{"compound": "Sr2AuAl", "space_group": "R3m", "method": "r2SCAN+rVV10", "calculated band gap in the presence of spin-orbit coupling [eV]": 0.00}
{"compound": "CaAuZn₅", "space_group": "Pnma", "method": "DFT-r2SCAN", "calculated band gap in the presence of spin-orbit coupling [eV]": 0.00}
{"compound": "catamarcaite (Cu₆GeWS₈)", "method": "DFT-HSE06", "calculated band gap in the presence of spin-orbit coupling [eV]": 2.04}
{"compound": "Th3NH5", "space_group": "C2/c", "method": "DFT-HSE06", "calculated band gap in the presence of spin-orbit coupling [eV]": 0.00}
{"compound": "PdAu₂", "space_group": "C2/m", "method": "DFT-r2SCAN", "calculated band gap in the presence of spin-orbit coupling [eV]": 0.00}
{"compound": "Ba₂CuZnSn₂", "space_group": "P6̄m2", "method": "DFT-r2SCAN", "calculated band gap in the presence of spin-orbit coupling [eV]": 0.00}